Task: estimate the r2SCAN meta-GGA result for Nb3VCr2Co2 (Cmcm, #63).
Answer: volume of the conventional unit cell (Z = 4) 438.7 Å³

Task: estimate the r²SCAN+U+rVV10 result for K3Tl3NiBr8 (R-3m, #166).
Answer: volume of the conventional unit cell (hexagonal axes, Z = 3) 1624 Å³

Q: What does LDA+U give for Ni2GeO6 (C2/m, #12)?
A: The volume of the conventional unit cell is 172.3 Å³, the number of atoms in the cell is 18 and the volume per atom is 9.575 Å³.

Q: What does PET-OMat-S (machine-learned potential) give for Cs2LiSbI6 (Fm-3m)?
A: The volume of the conventional unit cell (Z = 4) is 1781 Å³.

Q: What does SevenNet-0 (machine-learned potential) give for CuPt-ordered In0.5Ga0.5Sb (R3m, #160)?
A: The volume of the conventional unit cell (hexagonal axes, 12 atoms) is 399.3 Å³.

Q: What does r2SCAN meta-GGA give for molybdenum (Im-3m, #229)?
A: The volume of the conventional unit cell is 31.30 Å³ and the number of atoms in the cell is 2.

Q: What does MACE-MPA-0 (machine-learned potential) give for Lu2Fe17 (R-3m, #166)?
A: The volume of the conventional unit cell (hexagonal axes, Z = 3) is 762.4 Å³ and the volume per atom is 13.38 Å³.

Task: estimate the DFT (PBE) result for PbCaZrHfO6 (F-43m).
Answer: volume of the conventional unit cell 570.0 Å³ and number of formula units Z 4

Task: estimate the vdW-DF-C09 result for ScGaAlN3 (P3m1).
Answer: volume of the conventional unit cell (Z = 1) 58.79 Å³

Task: estimate the r2SCAN meta-GGA result for Ta5Ga2Sn (Fmmm, #69).
Answer: volume of the conventional unit cell 1110 Å³ and number of formula units Z 8

Q: What does PBEsol+D3 give for spinel cadmium thioaluminate?
A: The volume of the conventional unit cell is 1053 Å³, the number of atoms in the cell is 56 and the volume per atom is 18.80 Å³.

Task: estimate the r²SCAN+rVV10 result for half-Heusler HfPtSn.
Answer: volume of the conventional unit cell (12 atoms) 252.8 Å³ and volume per atom 21.07 Å³